[r2SCAN] Mg2Pt3Sn2 (space group R3m): N(E_F) including spin-orbit coupling = 0.39 per eV per atom
[r2SCAN+rVV10 shifted to the HSE06 gap] FrAuS2 (space group Cmcm): n (E ∥ a, λ = 589 nm) = 1.79, real part of the refractive index for E ∥ b at 589 nm = 2.32, index of refraction for c-polarized light (589 nm) = 2.77